First-principles data

We ran r2SCAN+rVV10 on monoclinic SnSb4Se7 in #11 and found that its electron effective mass m* is 0.30 m_e. When Li2MgHgF8 in Cmmm is calculated with r2SCAN, the electron effective mass m* is 5.80 m_e. We ran PBEsol+SOC on cubic CsKTe in #216 and found that its electron effective mass m* is 0.31 m_e. When Na5V2N5 in C2/m is calculated with r2SCAN, the electron effective mass m* is 3.60 m_e. When CsTlCu2Cl4 in I222 is calculated with PBEsol (remark: doubtful), the electron effective mass m* is 1.14 m_e. We ran r2SCAN on trigonal AgGaMo2O8 in #164 and found that its electron effective mass m* is 2.80 m_e. We ran rVV10 on triclinic C4H8N2O2Se in #2 (under uniaxial strain of -3% in the [010] direction) (remark: doubtful) and found that its electron effective mass m* is 3.40 m_e. We ran r2SCAN on orthorhombic KCuS in #62 and found that its electron effective mass m* is 0.52 m_e. When Ba3CrN4 in Pnma is calculated with r2SCAN, the electron effective mass m* is 1.60 m_e. We ran r2SCAN+rVV10 on monoclinic Tl3TmY2Te6 in #12 and found that its electron effective mass m* is 0.60 m_e. When cubic LiNbIrTl in #216 (keeping the LiNbIrAl lattice) is calculated with MVS, the electron effective mass m* is 0.36 m_e. We ran LDA on trigonal sulphur in #154 (ε_biax = +3% in the (11-20) plane) (remark: doubtful: it relaxed to a cell whose proportions differ from the given one's by over 8%) and found that its electron effective mass m* is 0.44 m_e.